Simulation summary

Compound & Space group & System & Functional & Remark & Net magnetic moment [μB per atom] & measured \\
\hline
monoclinic NiCr$_{2}$Si$_{2}$O$_{8}$ & P2$_{1}$/c, No. 14 & - & r2SCAN+U & - & 0.0 & - \\
tetragonal intermetallic V$_{6}$MnFe & P4/mmm, No. 123 & - & r2SCAN & - & 0.3 & - \\
hexagonal titanium niobium telluride TiNb$_{3}$Te$_{6}$ & P6$_{3}$22, No. 182 & - & r2SCAN & - & 0.1 & - \\
monoclinic calcium silver oxide Ca$_{5}$AgO$_{6}$ & C2/m, No. 12 & - & r2SCAN & - & 0.0 & - \\
Sr2GeO4 & Pna21 & - & HSE06 & - & 0.0 & - \\
tetragonal intermetallic CaLa$_{2}$YIr & P4/mmm, No. 123 & - & r2SCAN & - & 0.0 & - \\
h-indium manganite & P6$_{3}$cm, No. 185 & - & r2SCAN+U & - & 0.3 & - \\
orthorhombic ordered LiIn$_{0.5}$Al$_{0.5}$ & Pmma, No. 51 & - & r2SCAN & - & 0.0 & - \\
orthorhombic intermetallic CrMn$_{2}$Ir$_{3}$ & Amm2, No. 38 & in the CrIr$_{3}$Ru$_{2}$ lattice & r2SCAN & - & 1.5 & - \\
PuRu3B2 & P6/mmm & - & r2SCAN & - & 0.7 & - \\
rhombohedral radium vanadium fluoride RaVF$_{6}$ & R-3m, No. 166 & - & LAK & - & 0.1 & - \\
Fe7Co & Cmmm & - & r2SCAN & - & 2.5 & - \\
orthorhombic copper metasilicate (CuSiO$_{3}$) & Pmma, No. 51 & biaxially strained by -1.6% in the (001) plane & AM05+SOC & not the ground state & 0.2 & - \\
ReNi2Pd2Cu3 & P4mm & - & PBEsol & - & 0.2 & - \\
triclinic BaGaSi$_{5}$O$_{2}$N$_{7}$ & P1, No. 1 & - & r2SCAN & - & 0.0 & - \\
triclinic Ag$_{16}$Cd$_{7}$PdGe$_{8}$S$_{32}$ & P1, No. 1 & - & HSEsol & - & 0.0 & - \\
BaNiO3-type barium titanium sulfide & - & - & r2SCAN+rVV10 & - & 0.0 & - \\
monoclinic intermetallic VPd$_{6}$Au$_{2}$ & C2/m, No. 12 & - & r2SCAN & - & 0.2 & - \\
CoPt2Zn & P4mm & on the lattice of CoNi2Zn & r2SCAN & - & 0.4 & - \\
Co3CuAl2 & P4mm & - & r2SCAN & - & 0.6 & - \\
tetragonal intermetallic Ti$_{2}$TaIr & P4$_{2}$/mmc, No. 131 & - & r2SCAN & - & 0.0 & - \\
tetragonal As$_{2}$OS$_{2}$ & P4/nmm, No. 129 & - & r2SCAN+rVV10 & - & 0.0 & - \\
Nb2Ni3Ge & P63/mmc & - & r2SCAN & - & 0.5 & - \\
cubic gadolinium oxide (Gd$_{2}$O$_{3}$) & Ia-3, No. 206 & - & r2SCAN0 & - & 0.0 & - \\
tetragonal intermetallic Ca$_{3}$TiRh$_{4}$Sn$_{12}$ & P4$_{2}$/mcm, No. 132 & - & r2SCAN & the magnetic order is undecided & 0.0 & - \\
hexagonal yttrium scandium nickel silicide Y$_{2}$ScNi$_{3}$Si$_{3}$ & P-6m2, No. 187 & - & r2SCAN & - & 0.0 & - \\
chromium sulfide chloride (CrSCl) & - & two-dimensional crystal & rVV10 & - & 1.0 & - \\
SrAg2CoF8 & P1 & - & r2SCAN+U & - & 0.0 & - \\
BaRhTeO6 & - & (11-20) film, about 8 Å thick (on the ordered crystal's own axes), with S for the outermost O & HISS & - & 0.0 & - \\
orthorhombic intermetallic Sc$_{2}$Ni$_{2}$Pb & Cmmm, No. 65 & - & r2SCAN & - & 0.0 & - \\
monoclinic tungsten dioxide & P2$_{1}$/c, No. 14 & - & LDA & - & 0.0 & - \\
alpha-Fe2O3 & R-3c & - & PBEsol & - & 0.4 & saturation moment per atom 0.002 μB (α (hematite), in a saturating field, along perpendicular to [111], weak ferromagnetic moment of canted antiferromagnet) \\